{"formula": "Co5 Si4 Y2", "sg": "Fmmm", "xc": "r2SCAN meta-GGA", "calculated energy band gap [eV]": 0.00}